Simulation summary

[HSE06+D3] Sr2SCl2 [R-3m]: cell volume V (hexagonal axes) = 453.9 Å³, number of atoms in the cell = 15